[r²SCAN+D3(BJ)] WSnS4 [P-6m2]: cell volume V (Z = 1) = 120.5 Å³
[DFT (r2SCAN)] Ca₂Cu₄SeS₃ [No. 8]: cell volume V = 353.9 Å³, number of atoms in the cell = 20
[r²SCAN+rVV10] LiMgInSe₃ [No. 8]: cell volume V = 311.2 Å³, number of atoms in the cell = 12
[DFT (r2SCAN)] olivine-type Mg₂SnSe₄: cell volume V = 710.1 Å³, number of formula units Z = 4, volume per atom = 25.36 Å³
[PET-OMat-S+D3(BJ) (machine-learned potential)] Ti₄Au₄AlTl₃ [No. 215]: cell volume V (12 atoms) = 244.0 Å³
[PBE+D3(BJ)] InGaTe₂ [No. 164]: cell volume V = 260.7 Å³, number of atoms in the cell = 8, volume per atom = 32.58 Å³
[r²SCAN+rVV10] Sc2NBr2 [P-3m1]: cell volume V (5 atoms) = 94.35 Å³
[DFT (PBEsol)] seifertite (silicon(IV) oxide) [No. 60]: cell volume V (Z = 4) = 92.50 Å³